Computed values

## MgTi3CN3 (space group Pm-3m), Cu in dilute solid solution
DFT (r2SCAN) results
solution enthalpy ΔH_sol of copper: 3.24 eV
Cu solution enthalpy at saturation: 3.36 eV
lattice volume change per dissolved copper atom: 9.5 Å³
heat of solution at saturation minus that from the element: 0.12 eV

## NaCeScCl6 (space group C2/c)
r2SCAN+U results
heat of formation: -2.37 eV/atom

## SrBi2S4 (space group R-3m)
B3LYP results
calculated E_gap: 2.23 eV

## Zr3CoSn2 (space group Pnma)
DFT (r2SCAN) results
maximum sphere-projected spin moment: 1.42 μB
average spin splitting within 1 eV below the valence band maximum: 0.029 eV
mean spin splitting ⟨ΔE_s⟩ of the empty bands (lowest 1 eV): 0.028 eV
maximum spin polarisation of the current: 20 %
energy by which the best altermagnetic configuration is favored over the best non-altermagnetic one: 4.4 meV per magnetic atom

## SrPdF4 (space group I4/mcm), neutral Sr vacancy, Sr-rich
DFT (r2SCAN) results
defect formation enthalpy ΔH_f: 10.36 eV

## CaZrO3 (calcium zirconium oxide), thin film exposing the (010) face, approximately 10 Å thick, indexed in the unit cell of the ordered structure
DFT (PBEsol) results
ionization potential (IP): 3.21 eV

## Ag25Bi3O18 (space group P-3)
r2SCAN shifted to the HSE06 gap results
n_o(589 nm): 2.60
refractive index along the c axis at 589 nm: 2.84

## Nb3V3N (space group Fd-3m)
DFT (r2SCAN) results
shear modulus μ: 93.7 GPa
modulus of elasticity in tension: 246 GPa
Poisson's ratio: 0.31
density: 7.51 g cm⁻³
B: 221 GPa
universal anisotropy index (5G_V/G_R + K_V/K_R − 6): 0.01

## Cd3Hg2SeTe4 (space group R3m)
hybrid DFT (HSE06) results
volume per atom: 34.1 Å3/atom

## PbHg6Te7 (space group R3m)
DFT (PBEsol) results
volume per atom: 36.1 Å3/atom

## F-43m ZnS(110) on Fm-3m Mg2Ge(110)
r2SCAN+rVV10 with HSE06 band edges results
valence band discontinuity ΔE_v (positive if higher in ZnS): -2.15 eV
conduction band discontinuity ΔE_c (positive if higher in ZnS): 0.84 eV

## TaRuNiCu (space group Pmmm)
LAK results
N(E) within ~0.2 eV of E_F: 0.234 states/eV per atom
mean Fermi velocity ⟨v_F⟩: 3.758 10⁵ m/s

## BiTa2O6F (space group Imma), n-type carriers
HSE06 with spin–orbit coupling results
thermoelectric power at room temperature and a carrier density of 1e+18 cm⁻³: -460 μV/K
thermoelectric power at room temperature and a carrier density of 1e+19 cm⁻³: -267 μV/K
thermoelectric power at room temperature and a carrier density of 1e+20 cm⁻³: -109 μV/K
thermoelectric power at room temperature and a carrier density of 1e+21 cm⁻³: -60 μV/K

## CsRbTeSe (space group P3m1)
r2SCAN+rVV10 results
one-dimensional rms displacement of Cs atoms at 0 K: 0.052 angstrom
one-dimensional rms displacement of Rb atoms at 0 K: 0.058 angstrom
one-dimensional rms displacement of Te atoms at 0 K: 0.051 angstrom
one-dimensional rms displacement of Se atoms at 0 K: 0.056 angstrom

## Mg3Sc2Si3O12 (space group Ia-3d)
DFT (r2SCAN) results
heat of formation: -3.19 eV/atom

## SeO2 (space group Pmc21), at 2 GPa
HSE06+D3 results
distance from O to its farthest first-shell neighbor: 1.787 angstrom
change in cell volume: -8.002 %

## MnAu2Ga (space group Fm-3m), uniaxial strain ε = +1.2% along [110]
hybrid DFT (HSE06) results
remark: without LO-TO splitting
highest Γ-point phonon frequency: 172 cm⁻¹

## La2Au3Al4Ge (space group P4mm)
DFT (r2SCAN) results
shear modulus μ: 42 GPa
modulus of elasticity in tension: 110 GPa

## Pb21CoV7O32(PO4)6 (space group R3)
r2SCAN+rVV10 results
calculated E_gap: 1.31 eV

## orthorhombic PtF4(100) on hexagonal MoS2(0001)
r2SCAN+rVV10 results
work of separation: 0.530 J/m2
minimum distance across the interface d_min: 2.72 angstrom
interface dipole (ID): 3.88 eV

## YCoCuGe2 (space group I-4m2)
DFT (r2SCAN) results
lightness in the CIE L*a*b* color space: 74
colour parameter a*: 5
CIELAB b*: 3
chroma (C*_ab): 6

## Ba2CdRuO6 (space group C2/m)
DFT (r2SCAN) results
avg. Bader charge (Ba): 1.61 e
avg. Bader charge (Cd): 1.37 e
avg. Bader charge (Ru): 2.24 e
avg. Bader charge (O): -1.14 e

## YNiCu (space group Pmma)
DFT (r2SCAN) results
electric field gradient V_zz at Cu: 4.82 ×10²¹ V/m²
(V_xx − V_yy)/V_zz at the Cu site: 0.66
magnitude of e²qQ/h at the Cu site: 25.7 MHz
max. NQR freq. (Cu): 13.7 MHz

## V2GaS4 (space group I41/amd), +2% strain along [110], no Poisson relaxation
DFT (PBEsol) results
magnetization M: 0.00 μ_B/atom